Computed values

scandium hafnium nitride (Sc3HfN4) (Cmmm) was studied in G0W0 from r2SCAN (remark: a lower bound), where its G0W0 quasiparticle lifetime of holes 2 eV below the Fermi level equals 32.9 fs and its hole IMFP at 2 eV (G0W0) equals 14.7 nm.